{"formula": "Ba2Sr8Mg", "sg": "P4/mmm", "xc": "DFT (r2SCAN)", "energy above hull [meV/atom]": 54, "cohesive energy [eV/atom]": 1.80, "states at Fermi level [per eV per atom]": 0.45, "unenhanced Sommerfeld coefficient [mJ/(mol K²)]": 11.8, "density [g/cm³]": 2.69}